Simulation summary

formula, symmetry, experiment, method, remark, formation energy [eV/atom]
B2 LuIr, No. 221, "formation enthalpy = -171 kJ/mol, or -0.886 eV/atom (298 K, high temperature calorimetry)", GGA-PBEsol, -, -0.86
orthorhombic Ag1 Al5 Co2 Ni1 Rh1, No. 38, -, r²SCAN, -, -0.55
cubic Pd20 Si6 Sr3, No. 225, -, r²SCAN, -, -0.70
cubic Ba6 F1 In2 N1, No. 225, -, r2SCAN+rVV10, -, -1.12
monoclinic Cu2 Se3, No. 12, -, r2SCAN+rVV10, -, -0.15
rhombohedral Cl6 In2 Tl1 Tm1, No. 148, -, r2SCAN+rVV10, -, -1.71
triclinic C24H18Cl4N2O8, No. 2, -, r2SCAN+rVV10, -, -0.30
monoclinic O6 Ru2 W1, No. 14, -, r²SCAN, -, -1.60
CsHS, P21/m, CsHS (Pm-3m): formation enthalpy = -263.2 kJ/mol, PBEsol+D4, -, -0.86
monoclinic Al1 Au2 Ga1 Ge2 Se8, No. 5, -, r2SCAN+D3(BJ), doubtful: it includes the strain energy of another functional's geometry, -0.41
trigonal C1 Ga2, No. 164, -, r²SCAN, -, 0.54
tetragonal Ge2 Li2 Nb1 Os2 V1, No. 115, -, r²SCAN, -, -0.39